formula & symmetry & theory & result \\
\hline
Zr6AlGe & P4/mbm & r2SCAN meta-GGA & volume of the conventional unit cell 1362 Å³; number of atoms in the cell 64 \\
Al$_4$P$_2$AsSb & Cm, monoclinic & GGA-PBEsol & unit cell volume 369.3 Å³; number of formula units Z 2 \\